Calculated properties

| crystal | space group | functional | result |
|---|---|---|---|
| monoclinic Nd₂MoO₆ | #15 | r2SCAN | cell volume 1011 Å³; number of formula units Z 8; volume per atom 14.04 Å³ |
| Mn3O2(BO3) | Pbam | r2SCAN+U | unit cell volume 371.5 Å³; number of atoms in the cell 36 |
| orthorhombic Ba₂TiPbO₆ | #38 | PBEsol | unit cell volume 290.4 Å³; number of atoms in the cell 20 |
| rhombohedral strontium disilicide | #166 | PBEsol | volume of the unit cell (hexagonal axes, 9 atoms) 218.3 Å³ |
| hexagonal In₂MoS₂ | #194 | vdW-DF-cx | volume of the unit cell (10 atoms) 211.6 Å³ |
| tetragonal Pb₅C₄Ge | #119 | PBEsol | cell volume V (20 atoms) 416.7 Å³ |
| 1T-niobium disulfide | - | vdW-DF2 | volume of the conventional unit cell 65.02 Å³; number of formula units Z 1; volume per atom 21.67 Å³ |
| LaPdPb2Si | I4mm | PET-MAD-S 1.6 (machine-learned potential) | volume of the unit cell (Z = 2) 246.0 Å³; volume per atom 24.60 Å³ |
| triclinic MgZn₄S₄Te | #1 | r2SCAN | volume of the conventional unit cell (10 atoms) 217.9 Å³ |
| orthorhombic Ag₂ZnSnTe₄ | #40 | PBEsol | cell volume V (32 atoms) 1003 Å³; volume per atom 31.34 Å³ |
| orthorhombic V₃B₄ | #71 | PBEsol | cell volume V (14 atoms) 116.9 Å³ |
| Pb4SnSe5 | I4/mmm | PET-OMat-S (machine-learned potential) | cell volume V 592.1 Å³; number of atoms in the cell 20; volume per atom 29.61 Å³ |
| monoclinic CoPt₂NiAl₄ | #6 | PBEsol | conventional cell volume (8 atoms) 105.1 Å³ |
| rhombohedral Sc₂SiTe | #166 | r2SCAN+rVV10 | cell volume (hexagonal axes, Z = 3) 275.0 Å³; volume per atom 22.92 Å³ |
| orthorhombic perovskite dysprosium cobaltite | - | r2SCAN+U | unit-cell volume 204.0 Å³; number of formula units Z 4 |
| orthorhombic Ca₂CrO₄ | #33 | r2SCAN+U | cell volume V (56 atoms) 714.6 Å³; volume per atom 12.76 Å³ |
| cubic lithium | #225 | PBEsol | unit-cell volume (4 atoms) 80.94 Å³ |
| tetragonal PtPd₂ | #139 | EAM (force field) | volume of the conventional unit cell (Z = 2) 88.10 Å³ |
| antifluorite lithium selenide | - | vdW-DF2 | conventional cell volume (Z = 4) 225.6 Å³ |
| La4MnO7 | P63mc | PBE+U | conventional cell volume 390.0 Å³; number of atoms in the cell 24 |
| WTaSeTe3 | Pm | MACE-MPA-0 (machine-learned potential) | unit cell volume (Z = 2) 318.1 Å³ |
| monoclinic Mg₂Cd₂STe₃ | #8 | HSE06 | unit cell volume 504.9 Å³; number of formula units Z 2; volume per atom 31.55 Å³ |
| monoclinic NpPuAs₃Te | #11 | r2SCAN | unit-cell volume (12 atoms) 292.6 Å³; volume per atom 24.38 Å³ |
| CaRh3GaGe | P-6m2 | PET-OMAD-S (machine-learned potential) | unit cell volume (6 atoms) 100.6 Å³ |
| tetragonal Ba₃MgAg₂ | #123 | r2SCAN | cell volume V (Z = 1) 218.9 Å³ |
| rhombohedral InSbSeTe₂ | #160 | PET-OMat-S+D3(BJ) (machine-learned potential) | volume of the unit cell (hexagonal axes, Z = 3) 432.1 Å³; volume per atom 28.81 Å³ |
| orthorhombic Lu₂TiO₅ | #63 | HSE06 | unit cell volume 444.7 Å³; number of atoms in the cell 32 |
| orthorhombic Mn₄Fe₂Si₃ | #38 | r2SCAN | cell volume (18 atoms) 224.5 Å³; volume per atom 12.47 Å³ |
| Ca2Pd2Pt2P3 | I-4m2 | r2SCAN | unit-cell volume 321.3 Å³; number of formula units Z 2 |
| Li2GeWSe6 | R3 | PET-MAD-S 1.6 (machine-learned potential) | volume of the unit cell (hexagonal axes) 664.2 Å³; number of atoms in the cell 30; volume per atom 22.14 Å³ |
| tetragonal niobium dioxide | #141 | MACE-MPA-0 (machine-learned potential) | unit cell volume (12 atoms) 154.0 Å³; volume per atom 12.84 Å³ |
| hexagonal CeAuSn | #186 | PET-OMat-S (machine-learned potential) | unit cell volume 153.6 Å³; number of atoms in the cell 6 |